DFT results

| formula | symmetry | system | theory | remark | result |
|---|---|---|---|---|---|
| Cu2 Se3 Si1 | No. 9 | Mg replacing Cu, Wyckoff position 4a (0, 0.09, 0) | r2SCAN with HSE06 band edges | - | E(+1/0) - E_VBM 1.38 eV; E_CBM - E(+1/0) 0.01 eV |
| Bi1 H1 O6 Se2 | No. 9 | Pb replacing Bi | DD-RSH-CAM | further charges may be stable | E(+1/-1) - E_VBM 1.91 eV; E_CBM - E(+1/-1) 4.27 eV |
| cubic boron nitride | - | missing N atom | PBE0 | v_N(-3) can rearrange into a lower defect; v_N(-3) has rearranged away from the named sites; v_N can rearrange into a lower defect; at or just beyond a band edge in HSE06 | E(-1/-3) - E_VBM 6.30 eV; E_CBM - E(-1/-3) 0.26 eV |
| ordered CdTe0.75S0.25 | No. 31 | missing Cd atom, Wyckoff position 4b at (0.23, 0.68, 0.0) | HSE06 | further charges may be stable | E(+2/0) - E_VBM 0.49 eV; E_CBM - E(+2/0) 1.15 eV; E(0/-2) - E_VBM 0.65 eV; E_CBM - E(0/-2) 0.99 eV |
| alpha-quartz silica | - | As-C pair (As_Si–C_O) | HSE06 | As_Si–C_O(+1) can rearrange into a lower defect; As_Si–C_O can rearrange into a lower defect | E(+1/0) - E_VBM 3.00 eV; E_CBM - E(+1/0) 4.79 eV |
| Sr3W2O9 | C2/c | F on O's site, site 8f at 0.12 0.48 0.91 | HSE06 | further charges may be stable | E(+1/0) - E_VBM 3.84 eV; E_CBM - E(+1/0) 0.46 eV |
| BaGa2Se4 | Cccm | interstitial Se | HSE06 | - | E(+2/0) - E_VBM 0.86 eV; E_CBM - E(+2/0) 1.95 eV; E(0/-1) - E_VBM 2.66 eV; E_CBM - E(0/-1) 0.15 eV |
| Li14 O14 Pb3 Rb2 | No. 71 | missing O atom, 8m site at (0.29, 0, 0.25) | DD-RSH-CAM | further charges may be stable | E(+2/+1) - E_VBM 2.80 eV; E_CBM - E(+2/+1) 2.21 eV; E(+1/0) - E_VBM 3.03 eV; E_CBM - E(+1/0) 1.98 eV |
| HfW2O8 | P213 | Nb on Hf's site | HSE06 | - | E(+1/0) - E_VBM 3.60 eV; E_CBM - E(+1/0) 1.84 eV; E(0/-1) - E_VBM 4.54 eV; E_CBM - E(0/-1) 0.90 eV; E(-1/-2) - E_VBM 5.39 eV; E_CBM - E(-1/-2) 0.05 eV |
| Al2 Ba3 F12 | No. 58 | O replacing F, Wyck. 4f, x/a = 0, y/b = 0.5, z/c = 0.37 | r2SCAN with HSE06 band edges | - | E(+1/0) - E_VBM 0.45 eV; E_CBM - E(+1/0) 8.77 eV; E(0/-1) - E_VBM 3.14 eV; E_CBM - E(0/-1) 6.07 eV |
| Mg6 S1 Se5 | No. 12 | missing S atom | HSE06 | further charges may be stable | E(+2/+1) - E_VBM 2.06 eV; E_CBM - E(+2/+1) 0.72 eV; E(+1/0) - E_VBM 2.17 eV; E_CBM - E(+1/0) 0.60 eV |
| zinc aluminum telluride | No. 82 | antisite Te on the Zn sublattice | r2SCAN+rVV10 with HSE06 band edges | - | E(-1/-2) - E_VBM 1.55 eV; E_CBM - E(-1/-2) 0.90 eV |
| zirconium oxysulfide | No. 198 | missing Zr atom | r2SCAN with HSE06 band edges | - | E(+2/0) - E_VBM 1.53 eV; E_CBM - E(+2/0) 2.01 eV; E(0/-3) - E_VBM 1.59 eV; E_CBM - E(0/-3) 1.95 eV; E(-3/-4) - E_VBM 1.73 eV; E_CBM - E(-3/-4) 1.81 eV |
| zinc blende boron phosphide | No. 216 | O replacing P | r2SCAN with HSE06 band edges | - | E(0/-1) - E_VBM 1.85 eV; E_CBM - E(0/-1) 0.12 eV |
| Gd2S3-type yttrium oxide | - | F replacing O, on the 4c site with fractional coordinates (0.03, 0.25, 0.39) | r2SCAN with HSE06 band edges | - | E(+1/0) - E_VBM 4.26 eV; E_CBM - E(+1/0) 0.02 eV |
| β-Ga2O3 | C2/m | Li on Ga's site next to a vacancy of O | r2SCAN | - | E(+2/+1) - E_VBM -0.08 eV; E(+1/0) - E_VBM 0.24 eV; E(0/-2) - E_VBM 2.61 eV |
| Al2 As3 K3 | No. 11 | H at an interstitial site | HSE06 | - | E(+1/-1) - E_VBM 1.11 eV; E_CBM - E(+1/-1) 0.98 eV |
| C16H14CuIN2S3 | P-1 | H vacancy | HSE06 | further charges may be stable | E(0/-1) - E_VBM 1.75 eV; E_CBM - E(0/-1) 1.24 eV |
| Al1 Cu1 S1 Te1 | No. 9 | N replacing S | DD-RSH-CAM | further charges may be stable | E(0/-1) - E_VBM 0.92 eV; E_CBM - E(0/-1) 2.06 eV |
| SnHPO4 | P21/c | C on O's site, site 4e at 0.49 0.08 0.77 | HSE06 | - | E(+2/0) - E_VBM 0.54 eV; E_CBM - E(+2/0) 3.91 eV; E(0/-2) - E_VBM 1.91 eV; E_CBM - E(0/-2) 2.54 eV |
| Mg2ZnO3 | P-3m1 | Mg vacancy | HSE06 | further charges may be stable | E(+2/-2) - E_VBM 0.63 eV; E_CBM - E(+2/-2) 4.33 eV |
| Al2 Ba1 O7 Sb2 | No. 155 | antisite Al on the Sb sublattice | DD-RSH-CAM | further charges may be stable | E(0/-2) - E_VBM 5.54 eV; E_CBM - E(0/-2) 0.25 eV |
| Bi12GeO20 | I23 | Bi vacancy | HSE06 | further charges may be stable | E(+2/+1) - E_VBM 0.67 eV; E_CBM - E(+2/+1) 2.95 eV; E(+1/-3) - E_VBM 1.31 eV; E_CBM - E(+1/-3) 2.31 eV |
| a-ScO (atomic ratio Sc:O = 40:60) | - | Nb replacing Sc, averaged over sites | HSE06 | this method failed its lab check; a learned potential made the glass | E(+2/+1) - E_VBM 3.60 eV; E_CBM - E(+2/+1) 1.89 eV; E(+1/0) - E_VBM 4.22 eV; E_CBM - E(+1/0) 1.27 eV; E(0/-1) - E_VBM 4.69 eV; E_CBM - E(0/-1) 0.80 eV |
| Ge2 In6 O9 Pt1 | No. 225 | Sb replacing Ge | r2SCAN with HSE06 band edges | - | E(+1/-1) - E_VBM 1.74 eV; E_CBM - E(+1/-1) 0.80 eV |
| Cu1 Hf1 S4 Sc1 | No. 74 | missing Cu atom | r2SCAN with HSE06 band edges | - | E(0/-1) - E_VBM 0.01 eV; E_CBM - E(0/-1) 0.89 eV |
| tetragonal double perovskite barium yttrium tantalate | - | antisite Ba on the Y sublattice | DD-RSH-CAM | - | E(+1/0) - E_VBM 1.20 eV; E_CBM - E(+1/0) 5.12 eV; E(0/-1) - E_VBM 1.79 eV; E_CBM - E(0/-1) 4.53 eV |
| cubic spinel germanium nitride | - | Si replacing N | r2SCAN with HSE06 band edges | - | E(+3/+2) - E_VBM 1.62 eV; E_CBM - E(+3/+2) 1.82 eV; E(+2/+1) - E_VBM 1.70 eV; E_CBM - E(+2/+1) 1.74 eV |
| P1 S1 Se3 Y1 | No. 2 | N replacing S | HSE06 | further charges may be stable | E(+1/-1) - E_VBM 0.68 eV; E_CBM - E(+1/-1) 1.47 eV |
| niobium pentoxide | No. 1 | F replacing O, Wyckoff position 1a (0.86, 0.31, 0.41) | r2SCAN with HSE06 band edges | further charges may be stable | E(+1/0) - E_VBM 2.59 eV |
| ordered Hf0.5Zr0.5O2 | No. 7 | Mg replacing Hf, alloy in an ordered configuration | r2SCAN | the host may rearrange around Mg_Hf(+1); a lower state of Mg_Hf(+1) may be missing; the host may rearrange around Mg_Hf(0) | E(+1/0) - E_VBM 0.12 eV |
| Au1 In1 S1 | No. 14 | missing S atom | DD-RSH-CAM | further charges may be stable | E(+2/0) - E_VBM 0.61 eV; E_CBM - E(+2/0) 0.69 eV |